Calculated properties

Hf₂Ti₃Si₄ [P2₁/c] by r2SCAN meta-GGA -> resistivity–mean free path product along the worst axis 23.5 ×10⁻¹⁶ Ω m²
PdCu₆Zn₂ [Immm] by r2SCAN meta-GGA -> resistivity–mean free path product along the worst axis 9.25 ×10⁻¹⁶ Ω m²
MnGaAl₃ [Imma] by r2SCAN meta-GGA -> resistivity–mean free path product along the worst axis 31.6 ×10⁻¹⁶ Ω m²
Sr₂PdZn₃Sn₄ [P4̄m2] by r2SCAN meta-GGA -> resistivity–mean free path product along the worst axis 34.9 ×10⁻¹⁶ Ω m²
La₅Cu₂ [C2/c] by r2SCAN meta-GGA -> resistivity–mean free path product along the worst axis 31.2 ×10⁻¹⁶ Ω m²
CaIrGe3 [I4mm] by r2SCAN meta-GGA -> resistivity–mean free path product along the worst axis 23.5 ×10⁻¹⁶ Ω m²
Ba₂Mg₅Ag₅ [Pmmm] by r2SCAN meta-GGA -> resistivity–mean free path product along the worst axis 24.4 ×10⁻¹⁶ Ω m², degree of spin polarization of the current -6 %
La₈CuAu₂ [C2/m] by r2SCAN meta-GGA -> resistivity–mean free path product along the worst axis 26.7 ×10⁻¹⁶ Ω m²
Sc₃PSe₂ [Immm] by r2SCAN meta-GGA -> resistivity–mean free path product along the worst axis 30.3 ×10⁻¹⁶ Ω m²
SrCaAg₂Zn₂ [P3̄m1] by r2SCAN meta-GGA -> resistivity–mean free path product along the worst axis 31.4 ×10⁻¹⁶ Ω m²
Ca₂IrSb₂ [C2/m] by r²SCAN+rVV10 -> resistivity–mean free path product along the worst axis 55.1 ×10⁻¹⁶ Ω m²
Y5MgRu4 [P4/mmm] by r2SCAN meta-GGA -> resistivity–mean free path product along the worst axis 12.9 ×10⁻¹⁶ Ω m²
Y3S2 [R-3c] by r2SCAN meta-GGA -> resistivity–mean free path product along the worst axis 72.3 ×10⁻¹⁶ Ω m²
Ni₆Cu₂Ga [P4₂/mnm] by r2SCAN meta-GGA -> resistivity–mean free path product along the worst axis 10.4 ×10⁻¹⁶ Ω m², degree of spin polarization of the current 62 %
Ba₃Pd₂Ag₃ [Cmcm] by r2SCAN meta-GGA -> resistivity–mean free path product along the worst axis 50.4 ×10⁻¹⁶ Ω m²
BaLa₅Te₆ [C2/m] by r²SCAN+rVV10 -> resistivity–mean free path product along the worst axis 22.8 ×10⁻¹⁶ Ω m²